r2SCAN+U and HSE06 run on FeTaMoO6 [P42nm] finished: highest polar longitudinal optical phonon frequency = 851 cm-1